{"formula": "W2O2(PO4)(P2O7)", "sg": "P2_1/c, no. 14", "xc": "r2SCAN+U shifted to the HSE06 gap", "refractive index at 589 nm (along c)": 1.78, "refractive index at 589 nm (along b)": 1.83, "refractive index at 589 nm (perpendicular to the bc plane)": 1.87}
{"formula": "Ba2CrO3Cl", "sg": "P4/nmm, no. 129", "xc": "r2SCAN+U shifted to the HSE06 gap", "refractive index at 589 nm (across c)": 2.05, "refractive index at 589 nm (along c)": 2.01}
{"formula": "SrGa2Se2S2", "sg": "Cccm, no. 66", "xc": "r2SCAN+rVV10 shifted to the HSE06 gap", "refractive index at 589 nm (along a)": 2.55, "refractive index at 589 nm (along b)": 2.29, "refractive index at 589 nm (along c)": 2.42}
{"formula": "CsBi2Cl7", "sg": "Cmmm", "xc": "r2SCAN+rVV10 shifted to the HSE06 gap", "refractive index at 589 nm (along a)": 2.14, "refractive index at 589 nm (along b)": 2.20, "refractive index at 589 nm (along c)": 2.34}
{"formula": "BaAg2ZnF6", "sg": "P2_1/c, no. 14", "xc": "r2SCAN shifted to the HSE06 gap", "refractive index at 589 nm (at 18° from c)": 1.62, "refractive index at 589 nm (at 17° from a)": 1.63, "refractive index at 589 nm (along b)": 1.64}
{"formula": "Cs4PbCl6", "sg": "R-3c, no. 167", "xc": "r2SCAN shifted to the HSE06 gap with spin–orbit coupling", "refractive index at 589 nm (across c)": 1.76, "refractive index at 589 nm (along c)": 1.77}
{"formula": "ScPSe2S2", "sg": "P-1", "xc": "r2SCAN+rVV10 shifted to the HSE06 gap", "refractive index at 589 nm (at 33° from c)": 2.56, "refractive index at 589 nm (at 28° from b)": 2.68, "refractive index at 589 nm (at 6° from a)": 2.91}
{"formula": "YAuSe2", "sg": "Ima2, no. 46", "xc": "r2SCAN shifted to the HSE06 gap", "refractive index at 589 nm (along a)": 4.35, "refractive index at 589 nm (along b)": 4.40, "refractive index at 589 nm (along c)": 3.48}